DFT results

| Compound | Symmetry | Functional | Result |
|---|---|---|---|
| Te$_{5}$Tm | Cmcm, no. 63 | r2SCAN+rVV10 | conventional cell volume (24 atoms) 848.4 Å³; volume per atom 35.35 Å³ |
| Pb$_{4}$S$_{2}$SnTe$_{3}$ | I4mm, no. 107 | r²SCAN | unit-cell volume (Z = 2) 632.9 Å³; volume per atom 31.64 Å³ |